Calculated properties

Calculations on ordered Mo₀.₅W₀.₅Se₁.₇₅S₀.₂₅ (Cm) with r2SCAN+D3(BJ) yield a cell volume per atom of 20.2 Å^3/atom.
Calculations on CsLiPaSe₃ (Cmcm) with r2SCAN+rVV10 shifted to the HSE06 gap yield a calculated energy difference ΔE (absorption onset minus band gap) of 0.23 eV, a photon energy at which the direct absorption coefficient reaches 10 μm⁻¹ of 4.52 eV, an α_direct at λ = 589 nm of 0.00 per μm and a photovoltaic efficiency limit of a 0.5 μm film from direct optical transitions of 8.7 %.
With r2SCAN+U, we obtain for RbCeBr₃ (Pnma) a valence-band effective DOS at 300 K of 8.3e+19 per cm³ and a VB1–VB2 splitting in the spin channel of the VBM of 0.00 eV.
Calculations on amorphous Si36As28Se36 with r2SCAN+rVV10 (remark: a learned potential made the glass) yield an electronic contribution to the dielectric constant of 7.26 and a static dielectric constant κ of 9.51.